r2SCAN gives fergusonite LaNbO4 (space group C2/c) a heat of formation of -3.43 eV atom⁻¹.
DD-RSH-CAM predicts that a substitutional nitrogen impurity at the oxygen site (N_O) in NaPbB5O9 (space group No. 14) (Wyckoff position 4e at (0.43, 0.63, 0.73)) has a (2+/3+) triple donor level above the valence band of 0.77 eV, a (2+/3+) triple donor level below the conduction band of 7.08 eV, a (1+/2+) double donor level above the valence band of 2.06 eV, a (1+/2+) double donor level below the conduction band of 5.79 eV, a (0/1+) donor level above the valence band of 2.09 eV and a (0/1+) donor level below the conduction band of 5.76 eV.
r2SCAN gives Ti3Se (space group Cmcm) a vibrational Helmholtz free energy at 50 K of 39 meV atom⁻¹, a vibrational Helmholtz free energy at 100 K of 37 meV atom⁻¹, a vibrational Helmholtz free energy at 200 K of 24 meV atom⁻¹, a vibrational Helmholtz free energy at 298 K of 1 meV atom⁻¹, a vibrational Helmholtz free energy at 600 K of -112 meV atom⁻¹ and a vibrational Helmholtz free energy at 1000 K of -320 meV atom⁻¹.
r2SCAN predicts that ScAsO4 (space group Cmcm) (at 600 K) has a lattice thermal conductivity along the a axis of 6.3 W m⁻¹ K⁻¹, a lattice thermal conductivity along the b axis of 4.0 W m⁻¹ K⁻¹ and a κ_ph ∥ c of 5.7 W m⁻¹ K⁻¹.
r2SCAN+U gives Ba4Sr2Gd2Co4O15 (space group No. 9) (remark: the magnetic order is undecided) a magnetic moment per atom of 0.22 μB per atom.
r2SCAN predicts that Ta2O5 (space group No. 12) has a frequency of the most intense IR-active phonon of 595 cm⁻¹, an integrated IR intensity (strongest peak) of 3935 km/mol, a total intensity of the IR-active modes of 14801 km/mol and a highest LO frequency of the IR-active modes of 1008 cm⁻¹.
r2SCAN gives Ti7Zn2In3 (space group Fmmm) an elastic modulus c11 of 205 GPa, an elastic modulus c12 of 71.9 GPa, an elastic modulus c13 of 30.4 GPa, an elastic modulus c22 of 148 GPa, an elastic modulus c23 of 81.1 GPa and an elastic modulus c33 of 199 GPa.
r2SCAN predicts that Ti4Ir5Al (space group No. 123) has a Bader partial charge averaged over Ti sites of 1.57 e, a Bader partial charge averaged over Ir sites of -1.67 e and a Bader partial charge averaged over Al sites of 2.10 e.
r2SCAN+rVV10 gives a (010) slab of BaAu2SnS4 (space group No. 20) (Ba-terminated, with 2 S beneath) a mean tensile surface stress (τ_11 + τ_22)/2 of 0.3 N/m.
r2SCAN+rVV10 predicts that PbSeBr6 (space group No. 148) has a volume of 31.1 Å³ per atom.
r2SCAN predicts that BaYAuS3 (space group Cmcm) has an electron m* (∥ a) of 0.52 m_0, an effective electron mass in the c direction of 1.4 m_0 and an effective electron mass in the b direction of 1.6 m_0.
r2SCAN+U gives NiPt2O6 (space group No. 162) a magnetic moment at the Ni site of 1.74 Bohr magnetons, a magnetic moment at the Pt site of 0.25 Bohr magnetons and a magnetic moment at the O site of 0.25 Bohr magnetons.
G0W0@r2SCAN predicts that monoclinic GaTe (space group C2/m) (on the r2SCAN+rVV10 structure) has a computed minimum direct band gap of 1.93 eV. Experimentally, it has a band gap of 1.66 eV (298 K).
HSE06 gives LiLu(CN2)2 (space group No. 60) a computed minimum direct band gap of 4.95 eV and a bandgap calculated with spin–orbit coupling (SOC) of 4.89 eV.
r2SCAN predicts that Ra2CeIrO6 (space group No. 225) has a zz component of the Ra electric-field-gradient tensor in its principal axis system of 0.00 ×10²¹ V/m², a zz component of the Ce electric-field-gradient tensor in its principal axis system of 0.00 ×10²¹ V/m², a zz component of the Ir electric-field-gradient tensor in its principal axis system of 0.00 ×10²¹ V/m², a zz component of the O electric-field-gradient tensor in its principal axis system of 6.79 ×10²¹ V/m², an O quadrupolar asymmetry parameter η_Q of 0.00 and an O NQCC (absolute value) of 4.20 MHz.
HSE06 gives ordered Sr0.5Ca0.5SO4 (space group No. 2) a volume of 12.8 Å³ per atom.
Boltzmann equation in PET-OMat, on a structure that the potential relaxed and DFT didn't gives Mn2Mo3O8 (space group No. 186) (temperature: 300) a ratio of coherences' conductivity κ_C to total lattice thermal conductivity at 300 K (Boltzmann equation, machine-learned force field) of 5.71 %, a four-phonon scattering fraction for heat-carrying phonons at 300 K (BTE, MLIP) of 4.8 %, a κ-weighted median phonon MFP (MLIP, BTE, 300 K) of 40.3 nm, a 300 K lattice thermal conductivity (LTC) along a from the Peierls–Boltzmann equation using a machine-learned potential of 7.63 W m⁻¹ K⁻¹, a MLIP-based phonon thermal conductivity in the b direction at 300 K from Boltzmann transport theory of 7.63 W m⁻¹ K⁻¹ and a phonon thermal conductivity along the c axis at 300 K from the BTE with an ML potential of 3.74 W m⁻¹ K⁻¹.
r2SCAN gives TiPd2In (space group No. 225) a bulk modulus B of 159 GPa.
r2SCAN+U gives SrMoSbO6 (space group P-31c) a zz component of the Sr electric-field-gradient tensor in its principal axis system of -0.58 ×10²¹ V/m², a Sr quadrupolar asymmetry parameter η_Q of 0.03, a Sr NQCC (absolute value) of 4.24 MHz, a highest Sr NQR frequency of 0.707 MHz, a zz component of the Mo electric-field-gradient tensor in its principal axis system of -15.5 ×10²¹ V/m² and a Mo quadrupolar asymmetry parameter η_Q of 0.06.
HSE06 gives Al on Zn's site next to Cl on S's site in zinc-blende ZnS (space group F-43m) (remark: the host may rearrange around Al_Zn–Cl_S(0)) a pair binding energy (Al_Zn[1+] + Cl_S[1+] + 2 e⁻ ⇌ (Al_Zn–Cl_S)[0], > 0 is attractive) of 0.69 eV.
r2SCAN gives Zr4ZnAl (space group I422) a shear modulus G of 52.8 GPa, an elastic modulus of 135 GPa, a Poisson ratio (ν) of 0.28, a crystallographic density D_x of 6.19 g/cm^3, a bulk modulus −V(∂P/∂V) of 104 GPa and an A_U of 0.17.
r2SCAN gives Y2Cu3Ga (space group No. 44) a volume-normalised absorption cross-section of a small spherical particle in water over 400–700 nm of 33 μm²/μm³ and a volume-normalised absorption cross-section of a small spherical particle in water over 700–1350 nm of 4.3 μm²/μm³.
r2SCAN+U+rVV10 predicts that Tl3Cu2PdBr8 (space group No. 164) has a magnetic moment at the Pd site of 0.32 Bohr magnetons.
r2SCAN predicts that AlSiO2N (space group No. 29) has a heat of formation of -2.53 eV atom⁻¹.
r2SCAN+U predicts that MnSO4 (space group No. 62) has an elastic modulus c11 of 154 GPa, an elastic modulus c12 of 56.8 GPa, an elastic modulus c13 of 59.1 GPa, an elastic modulus c22 of 99.7 GPa, an elastic modulus c23 of 37.9 GPa and an elastic modulus c33 of 94.8 GPa.
r2SCAN+rVV10 predicts that TlUSe3 (space group No. 12) has a U–Se nearest-neighbor distance of 2.61 angstrom and a Tl–Se nearest-neighbor distance of 3.04 angstrom.
r2SCAN+SOC predicts that a (001) slab of IrPt8 (space group No. 139) (7.8 Å thick film) has a work function of 5.67 eV.
r2SCAN+U predicts that Mn2(CO3)3 (space group No. 1) has a number of 3d electrons per manganese atom in filled states of 4.9, a barycentre of the filled part of the Mn 3d band referenced to the valence band edge E_v of -4.01 eV, a number of 2p electrons per carbon atom in filled states of 1.4, a barycentre of the filled part of the C 2p band referenced to the valence band edge E_v of -6.92 eV, a number of 2p electrons per oxygen atom in filled states of 4.8 and a barycentre of the filled part of the O 2p band referenced to the valence band edge E_v of -4.27 eV.
r2SCAN gives Pd8Sn2Bi (space group No. 71) a Bader partial charge averaged over Pd sites of -0.28 e, a Bader partial charge averaged over Sn sites of 0.81 e and a Bader partial charge averaged over Bi sites of 0.61 e.
r2SCAN gives ordered Mg0.25Zn0.75CO3 (space group No. 148) a bulk modulus B of 131 GPa.
r2SCAN with HSE06 band edges gives Al on Zn's site in CdZnGe2P4 (space group I-4) (in the growth that favours it most) (remark: further charges may be stable) a charge-state +1 formation energy (E_F at the VB maximum) of -0.69 eV.
r2SCAN predicts that La2Mg4CoPt (space group No. 38) has a d ln μ/d ln V of the magnetic moment μ of 1.06 and a bulk modulus −V(∂P/∂V) of 53.5 GPa.